Calculated properties

[r2SCAN] Cs2H3AsSeO8 (P-1): hole mass (at 23° from [111]) = 18 m_e, hole mass (at 24° from the normal to the bc plane) = 32 m_e